First-principles data

BiTa(P2O7)2 in P21/c; hybrid DFT (HSE06); calculated band gap 4.61 eV
monoclinic Li<sub>4</sub>InOsO<sub>6</sub> in C2; hybrid DFT (HSE06); calculated band gap 2.76 eV
monoclinic RbTlBe<sub>2</sub>F<sub>8</sub> in C2/m; hybrid DFT (HSE06); calculated band gap 5.28 eV
Ta2Rh3Pt4 in C2/m; DFT (r2SCAN); calculated band gap 0.00 eV